First-principles data

Formula & Symmetry & Case & Theory & Remark & Result \\
\hline
rhombohedral ZnAl$_4$As$_4$Se & No. 160 & - & r²SCAN+rVV10 & - & κ$_L$ along the highest-κ direction at 300 K (r2SCAN, BTE) 29.07 W/(m·K) \\
Y$_x$Sc$_{1-x}$Ni$_4$As$_2$ (x = 0.25) & No. 136 & random mixed crystal & r²SCAN & - & volume per atom 13.3 Å³ per atom \\
tetragonal Li$_5$CuO$_2$S & No. 123 & - & r²SCAN shifted to the HSE06 gap & - & long-wavelength limit of the optical refractive index n$_∞$ 1.89; electronic contribution to the dielectric constant 3.57; n at 589 nm 1.95; optical anisotropy Δn in the long-wavelength limit 0.029; birefringence (λ = 589 nm) 0.045; Abbe number 20 \\
olivine-type Ca$_2$SiSe$_4$ & - & native Se interstitial ($\mathrm{Se_{i}}$) & r²SCAN+rVV10 with HSE06 band edges & - & zero-phonon transition energy for hole capture by the q = -2 defect 2.12 eV; lattice reorganization energy λ (h⁺ capture, initial q = -2) 0.69 eV; avg. phonon energy (h⁺ capture at q = -2) 20 meV; classical barrier for nonradiative hole capture in charge state -2 0.75 eV; luminescence band maximum for radiative capture of a hole by the defect with charge -2 1.43 eV; full width at half maximum of the emission band at 300 K for hole capture at charge -2 0.45 eV \\
rhombohedral Y$_2$AsSe & No. 166 & - & r²SCAN & - & avg. Bader charge (Y) 1.77 e; avg. Bader charge (As) -1.99 e; avg. Bader charge (Se) -1.55 e \\
monoclinic Ca$_2$PdBi$_2$ & No. 12 & - & r²SCAN+rVV10 & - & mean interband ε″ (800–2500 nm) 21 \\
Si(111) contacted by Ti & - & - & r²SCAN & - & specific interface energy γ$_i$ -1.70 J/m² \\
(100)-oriented orthorhombic SnBrCl surface & No. 62 & Cl-terminated, with Sn beneath, from the bulk band edges & r²SCAN+rVV10 & - & surface electron affinity (EA) 3.28 eV \\
cubic MnGa$_4$ & No. 229 & - & r²SCAN & - & Im ε$_{inter}$ at ħω = 0.5 eV 20; Im ε$_{inter}$ at ħω = 0.75 eV 5.7; Im ε$_{inter}$ at ħω = 1 eV 4.3; Im ε$_{inter}$ at ħω = 1.25 eV 8.7; Im ε$_{inter}$ at ħω = 1.5 eV 19; Im ε$_{inter}$ at ħω = 2 eV 15 \\
monoclinic C$_9$H$_6$Cu$_3$O$_9$ & No. 11 & - & r²SCAN+rVV10 & - & hull distance 160 meV/atom; cohesive energy of the solid 5.15 eV atom⁻¹; density 2.80 g/cm^3 \\
Hf2Sn & I4/mcm & - & GGA-PBEsol & - & wavenumber of the lowest-lying optical phonon at the Brillouin zone centre (negative if imaginary) 34.24 cm-1 \\
tetragonal ErPaN$_2$Se & No. 107 & - & r²SCAN & - & m$_h$ (∥ ab) 0.58 m0; m$_h$* along c 1.1 m0 \\
triclinic C$_{15}$H$_{11}$NO$_2$S & No. 2 & - & r²SCAN+rVV10 shifted to the HSE06 gap & - & long-wavelength limit of the optical refractive index n$_∞$ 1.84; electronic contribution to the dielectric constant 3.37; n at 589 nm 1.89; optical anisotropy Δn in the long-wavelength limit 0.232; birefringence (λ = 589 nm) 0.257; Abbe number 19 \\
hexagonal ZrMnSi & No. 189 & - & r²SCAN & - & reflectivity at 450 nm 44 %; reflectivity at 550 nm 53 %; reflectivity at 633 nm 54 %; reflectivity at 650 nm 54 % \\
Pb2(BO3)Br & P321 & holes & r²SCAN + spin-orbit coupling & - & maximum PF/τ at 300 K 22 ×10¹⁰ W/(m K² s); maximum PF/τ at 600 K 42 ×10¹⁰ W/(m K² s); maximum PF/τ at 900 K 47 ×10¹⁰ W/(m K² s) \\
film of Ir(110) on La$_2$Hf$_2$O$_7$(110) & - & - & r²SCAN+rVV10 & this method failed a lab check: work of separation & work of separation per unit area 1.49 J/m² \\